Computed values

crystal; space group; theory; result
rhombohedral Na₂Li₂SSe; R3m, no. 160; SevenNet-0 (machine-learned potential); volume of the unit cell (hexagonal axes, 18 atoms) 387.1 Å³
TaTi3Nb10Pd2; Pmmm; PBEsol; volume of the unit cell (16 atoms) 268.0 Å³
cubic Y₂GaAl; Fm3̄m, no. 225; MACE-MPA-0 (machine-learned potential); "volume of the unit cell 377.2 Å³; number of formula units Z 4; volume per atom 23.58 Å³"
trigonal Al₂NP; P3m1, no. 156; PBE; "volume of the unit cell 61.31 Å³; number of formula units Z 1"
tetragonal IrRh₂Al₃; P4/mmm, no. 123; r²SCAN; "volume of the unit cell 79.61 Å³; number of formula units Z 1; volume per atom 13.27 Å³"
Au2Sb; Fm-3m; r²SCAN; "volume of the unit cell (12 atoms) 276.6 Å³; volume per atom 23.05 Å³"
rhombohedral CaSrNF; R3m, no. 160; r²SCAN; "volume of the unit cell (hexagonal axes) 212.2 Å³; number of atoms in the cell 12"
tetragonal Na₂TlNbO₄; I4̄2m, no. 121; r²SCAN; volume of the unit cell (Z = 2) 264.1 Å³
monoclinic Sc₈ZnCuSe₂S₄; C2/m, no. 12; r²SCAN; "volume of the unit cell 603.8 Å³; number of formula units Z 2"
Ca2CoC4; Ibam; r²SCAN; volume of the unit cell (28 atoms) 388.4 Å³
monoclinic UO₂(OH)₂·2H₂O; P2₁/c, no. 14; r²SCAN+rVV10; "volume of the unit cell 286.5 Å³; number of atoms in the cell 26"
ScZrRuCu; Imm2; r²SCAN; "volume of the unit cell (8 atoms) 136.0 Å³; volume per atom 17.00 Å³"
A15 Nb3Sn; Pm-3n; PBEsol; "volume of the unit cell 145.2 Å³; number of atoms in the cell 8; volume per atom 18.16 Å³"
tetragonal Nb₃Mo₄Cu; I4/mmm, no. 139; HSE12; "volume of the unit cell 254.3 Å³; number of formula units Z 2; volume per atom 15.89 Å³"
tetragonal La₄Sc; I4/m, no. 87; r²SCAN+SOC; "volume of the unit cell 342.6 Å³; number of atoms in the cell 10"
orthorhombic InAlSb₂; Pmc2₁, no. 26; PET-OMAD-S+D3(BJ) (machine-learned potential); "volume of the unit cell (8 atoms) 244.7 Å³; volume per atom 30.58 Å³"
tetragonal TaRhPtMn; I4̄m2, no. 119; r²SCAN; "volume of the unit cell 120.7 Å³; number of atoms in the cell 8"
YbZnGaH; P4/nmm; PBE; "volume of the unit cell 124.7 Å³; number of atoms in the cell 8"
alpha-dibasic lead sulfate; -; r²SCAN+rVV10; "volume of the unit cell 320.6 Å³; number of formula units Z 2; volume per atom 16.03 Å³"
hexagonal Mg₂ZnBN₃; P6₃/mmc, no. 194; HSE06; "volume of the unit cell 169.8 Å³; number of atoms in the cell 14"
cubic dipotassium hexaiodoplatinate; Fm3̄m, no. 225; r²SCAN; volume of the unit cell (36 atoms) 1433 Å³
trigonal NaAgPtF₆; P312, no. 149; r²SCAN; volume of the unit cell (9 atoms) 134.6 Å³
tetragonal Zn₄Se₃Te; I4̄2m, no. 121; PBEsol; "volume of the unit cell 378.6 Å³; number of atoms in the cell 16"
LiZnP; F-43m; r²SCAN+rVV10; "volume of the unit cell (12 atoms) 183.8 Å³; volume per atom 15.32 Å³"